Simulation summary

Within MACE-MPA-0 (machine-learned potential), Nb2Ti2C3N (space group I4/mmm) is found to have a volume of the conventional unit cell of 170.3 Å³ and a number of formula units Z of 2.
Cr3Si-type trimolybdenum silicide was studied in AM05, where its volume of the conventional unit cell equals 114.3 Å³ and its number of formula units Z equals 2.
Within PBEsol, CsRbPdBrCl5 (space group Imm2) is found to have a volume of the conventional unit cell (18 atoms) of 510.2 Å³.
Within PBE, Fe5Mo3 (space group Im-3m) is found to have a volume of the conventional unit cell of 209.2 Å³, a number of formula units Z of 2 and a volume per atom of 13.08 Å³.
Within HSE06, MoNi3 (space group Pmmn) is found to have a volume of the conventional unit cell (Z = 2) of 91.42 Å³.
Hf2Se3 (space group P21/m) was studied in r2SCAN, where its volume of the conventional unit cell (Z = 2) equals 232.2 Å³.
CuNiSe2 (space group P3m1) was studied in PET-OMat-S (machine-learned potential), where its volume of the conventional unit cell equals 79.23 Å³, its number of formula units Z equals 1 and its volume per atom equals 19.81 Å³.
Tc3Ge5 (space group Pnna) was studied in r2SCAN, where its volume of the conventional unit cell equals 488.3 Å³ and its number of atoms in the cell equals 32.
Ca5Pt3Au2 (space group Cmcm) was studied in r2SCAN, where its volume of the conventional unit cell equals 946.4 Å³ and its number of formula units Z equals 4.
SnGe6Pb (space group P3m1) was studied in GFN1-xTB (tight binding), where its volume of the conventional unit cell (8 atoms) equals 216.8 Å³ and its volume per atom equals 27.09 Å³.
Within PET-OMat-S (machine-learned potential), Mg3PAs (space group Pmm2) is found to have a volume of the conventional unit cell of 116.4 Å³ and a number of formula units Z of 1.
Within r2SCAN, BiCuS2 (space group Pnma) is found to have a volume of the conventional unit cell of 352.0 Å³ and a number of formula units Z of 4.
Within r²SCAN+rVV10, Ca3MgTe4 (space group I4/mmm) is found to have a volume of the conventional unit cell of 979.2 Å³ and a number of atoms in the cell of 32.
Rb2ThSi3O9 (space group P63/m) was studied in r2SCAN, where its volume of the conventional unit cell equals 492.9 Å³ and its number of atoms in the cell equals 30.
Within PET-OMAD-S (machine-learned potential), In2GaN3 (space group P-3m1) is found to have a volume of the conventional unit cell of 69.20 Å³ and a number of formula units Z of 1.
Li2InBi (space group Fm-3m) was studied in r²SCAN+rVV10, where its volume of the conventional unit cell equals 347.4 Å³ and its number of formula units Z equals 4.
Within r2SCAN, SrMg4O5 (space group Cmcm) is found to have a volume of the conventional unit cell (160 atoms) of 1701 Å³ and a volume per atom of 10.63 Å³.
NbCo3Te4 (space group P-43m) was studied in r2SCAN, where its volume of the conventional unit cell equals 182.4 Å³ and its number of atoms in the cell equals 8.
Within HSE06+D3(BJ), CuH2N (space group P-421m) (remark: doubtful: it relaxed to a cell whose proportions differ from the given one's by over 8%) is found to have a volume of the conventional unit cell of 57.20 Å³, a number of atoms in the cell of 8 and a volume per atom of 7.150 Å³.
Within PET-OMAD-S (machine-learned potential), ScAu5 (space group P4/mmm) is found to have a volume of the conventional unit cell of 105.0 Å³, a number of atoms in the cell of 6 and a volume per atom of 17.50 Å³.
Sc2Zr5O13 (space group P1) was studied in PBE, where its volume of the conventional unit cell (Z = 1) equals 233.4 Å³.
Within r²SCAN+U+rVV10, MnThBr6 (space group R3) is found to have a volume of the conventional unit cell (hexagonal axes, Z = 3) of 793.9 Å³.
Within r2SCAN, Cd2ZnTe2Se (space group Cmc21) is found to have a volume of the conventional unit cell of 734.4 Å³, a number of atoms in the cell of 24 and a volume per atom of 30.60 Å³.
Within r2SCAN, Pb2HfSnO6 (space group Pmm2) is found to have a volume of the conventional unit cell of 140.1 Å³, a number of formula units Z of 1 and a volume per atom of 14.01 Å³.